DFT results

ordered Mg0.25Zn0.75HfN2 in C2 was studied in DFT-PBEsol (remark: doubtful), where its reciprocal of the direction-averaged inverse hole effective mass equals 1.778 m₀.
Within vdW-DF2, cubic CsPbCl3 in Pm-3m is found to have an E_f of -1.8 eV atom⁻¹.
BiAsTeSe2 in R3m was studied in r²SCAN+rVV10, where its compression modulus equals 35 GPa.
Mg3Co4Ga in P4/mmm was studied in DFT-PBEsol, where its density of states within about 0.2 eV of the Fermi energy equals 1.176 states/eV per atom, its spin polarization near the Fermi level equals -58.30 %, its Voigt–Reuss–Hill shear modulus equals 64.12 GPa, its E_VRH equals 162.3 GPa, its elastic tensor component C11 equals 171.9 GPa and its elastic tensor component C12 equals 99.96 GPa.
W on the In site in glassy In–O (40 at.% In and 60 at.% O) (averaged over sites, E_F = E_VBM, chemical potentials from bcc W and tetragonal In) was studied in DFT (r2SCAN) (remark: the same calculation in HSE06 failed its lab check; a learned potential made the glass), where its ΔE_f (charge state +3) equals -5.48 eV.
RhAu4Zn5 in P4/mmm was studied in DFT (r2SCAN), where its unscreened free-carrier plasma energy ħω_p equals 7.12 eV, its minimum Drude plasma frequency over polarization directions equals 6.26 eV, its −ε_1/ε_2 at 633 nm equals 1.5, its solar absorptance α_s (opaque) equals 22 %, its visible light transmission (VLT) through a 10 nm film equals 32 % and its spectral extent of optical hyperbolicity equals 0.00 eV.
Hf3ZrN3 in I-43m was studied in hybrid DFT (HSE06), where its calculated band-gap energy equals 0.0 eV.
Hole self-trapping in TiGeTe6 in C2/m was studied in r²SCAN+rVV10 (remark: no self-trapped carrier was found), where its polaron binding energy equals 0.00 eV.
orthorhombic NiB(010) on cubic GeTe(100) was studied in r²SCAN+rVV10, where its minimum distance across the interface d_min equals 2.41 Å and its interface dipole equals 0.874 eV.
Within DFT (r2SCAN), the 193Ir Mössbauer spectrum of Tm5Ir3 in P4/ncc is found to have a mean IS (vs. metallic Ir) of 2.58 mm/s.
Within r²SCAN+U, the (010) surface of TiVO4 in C2/m (ending in TiVO4 over TiVO4) is found to have a sphere-integrated magnetic moment of the topmost vanadium atoms of 0.75 μB.
Within r²SCAN with HSE06 band edges, Cr on the Mg site in MgGe2O5 in P-1 (remark: further charges may be stable) is found to have a ZPL (e⁻ capture at q = +2) of 3.92 eV, a reorganisation energy λ for electron capture by a centre of charge +2 of 0.92 eV, a ⟨ħω⟩ (e⁻ capture, initial q = +2) of 79 meV, a lower bound on the electron–phonon coupling strength (Huang–Rhys S) for electron capture at defect charge +2 of 11.7, a classical activation energy for non-radiative electron capture by a centre of charge +2 of 2.45 eV and a photoluminescence peak energy for radiative recombination of a conduction-band electron with the defect in charge state +2 of 3.00 eV.
BaY2Si2S8 in Cc was studied in hybrid DFT (HSE06), where its calculated band-gap energy equals 3.8 eV.
CuAlCr4Te8 in F-43m was studied in r²SCAN+rVV10, where its compression modulus equals 62 GPa.
Within PBE0, Mg on the Hf site paired with In on the Hf site in monoclinic HfO2 in P21/c (remark: the host may rearrange around In_Hf–Mg_Hf(+1); the host may rearrange around In_Hf–Mg_Hf(0)) is found to have a (+1/0) donor level above the valence band of 0.82 eV.
NaSrSnNbO6 in F-43m was studied in r²SCAN+rVV10, where its compression modulus equals 184 GPa.
Within HSE06 with spin–orbit coupling, conduction-band electrons in ordered SrZr0.25Ti0.75O3 in Pmmm is found to have a Seebeck coefficient at 300 K and a carrier concentration of 1e+18 cm⁻³ of -594 uV/K, a Seebeck coefficient at 300 K and a carrier concentration of 1e+19 cm⁻³ of -397 uV/K, a Seebeck coefficient at 300 K and a carrier concentration of 1e+20 cm⁻³ of -209 uV/K and a Seebeck coefficient at 300 K and a carrier concentration of 1e+21 cm⁻³ of -71 uV/K.
Within DFT (r2SCAN), BaCaCu2Zn2 in P-3m1 is found to have a barium 5p occupation number per atom of 6.0, a mean energy of the filled barium 5p states measured from the Fermi level of -14.03 eV, a copper 3d occupation number per atom of 9.9, a mean energy of the filled copper 3d states measured from the Fermi level of -2.94 eV, a zinc 3d occupation number per atom of 10 and a mean energy of the filled zinc 3d states measured from the Fermi level of -7.42 eV.
A vacant Cu site in CuInTe2 in I-42d (at the defect's most favorable μ limit) was studied in r²SCAN+rVV10 with HSE06 band edges, where its energy of defect formation with the Fermi level at the gap centre equals -0.12 eV.
Within DFT (r2SCAN), Li8USe6 in R-3 is found to have a uranium 6d occupation number per atom of 2.4, a uranium 5f occupation number per atom of 2.7, an occupied U 5f band center relative to the valence band maximum of -0.67 eV, a selenium 4p occupation number per atom of 5.1 and an occupied Se 4p band center relative to the valence band maximum of -2.21 eV.
AcRh(BO3)2 in R-3 was studied in DFT (r2SCAN), where its energy above the hull (EAH) equals 50 meV atom⁻¹, its cohesion energy equals 6.35 eV atom⁻¹, its density equals 6.29 g cm⁻³ and its ΔH_f (incl. SOC) equals -2.515 eV atom⁻¹.
Within DFT (r2SCAN), Cs3PO4 in Pnma is found to have a phonon contribution to the Helmholtz free energy (T = 50 K) of 58 meV atom⁻¹, a phonon contribution to the Helmholtz free energy (T = 100 K) of 52 meV atom⁻¹, a phonon contribution to the Helmholtz free energy (T = 200 K) of 31 meV atom⁻¹, a phonon contribution to the Helmholtz free energy (T = 298 K) of 1 meV atom⁻¹, a phonon contribution to the Helmholtz free energy (T = 600 K) of -128 meV atom⁻¹ and a phonon contribution to the Helmholtz free energy (T = 1000 K) of -353 meV atom⁻¹.
Ba2MnTiO6 in Fm-3m was studied in r²SCAN+U, where its modulus of rigidity (G) equals 119 GPa and its modulus of elasticity in tension equals 291 GPa.
Within DFT (r2SCAN), La2Ir4GaP3 in P-4m2 is found to have a La-site V_zz of -4.81 ×10²¹ V/m², an EFG asymmetry parameter η at the La site of 0.84, a magnitude of C_Q(La) of 24.0 MHz, a highest NQR transition frequency for La of 4.75 MHz, a Ga-site V_zz of -6.23 ×10²¹ V/m² and an EFG asymmetry parameter η at the Ga site of 0.00.
HfZrPd2 in P4/mmm was studied in DFT (r2SCAN), where its average net Bader charge per Hf atom equals 1.56 e, its average net Bader charge per Zr atom equals 1.56 e and its average net Bader charge per Pd atom equals -1.56 e.
Si on N's site in α-SrCN2 in Pnma (site 4c at 0.42 0.25 0.32, in the growth that favours it most) was studied in r²SCAN with HSE06 band edges (remark: further charges may be stable), where its energy of defect formation with the Fermi level at the gap centre equals 4.33 eV.
Nb(S2)(P2S6) in Cmce was studied in r²SCAN+rVV10 and r²SCAN, where its band center of the strongest IR absorption equals 564 cm⁻¹, its infrared intensity I_IR of the strongest IR-active phonon equals 958 km/mol, its total infrared intensity equals 3149 km/mol and its largest ω_LO among the polar modes equals 637 cm⁻¹.
Within DFT (r2SCAN), Sc2O2S in P63/mmc is found to have a √⟨u²⟩ per Cartesian component for Sc at 298 K of 0.065 Å, a √⟨u²⟩ per Cartesian component for O at 298 K of 0.071 Å and a √⟨u²⟩ per Cartesian component for S at 298 K of 0.069 Å.
SnMoS4 in R3m was studied in MS0 (remark: doubtful: the gap is so narrow that the bands may be inverted), where its effective mass of electrons equals 0.52 m₀.
Ho2Co12P7 in P-6 was studied in DFT (r2SCAN), where its d_NN(Co–P) equals 2.11 Å and its d_NN(Ho–P) equals 2.80 Å.
Sn2Ge3C in P3m1 (+2.4% biaxial strain in the (10-10) plane) was studied in DFT (r2SCAN), where its lowest optical-branch frequency at the BZ center (negative for an imaginary mode) equals 48.96 cm⁻¹.
Within DFT (r2SCAN), Ac2CuRuO6 in I4/m is found to have a calculated band-gap energy of 0.0 eV.